First-principles data

| Crystal | Space group | Theory | Result |
|---|---|---|---|
| rhombohedral Sb | R-3m | PET-MAD-S 1.6 (machine-learned potential) | unit-cell volume (hexagonal axes) 190.1 Å³; number of atoms in the cell 6 |
| Al2CoGa | Cmcm | r2SCAN+rVV10 | volume of the conventional unit cell 218.9 Å³; number of atoms in the cell 16 |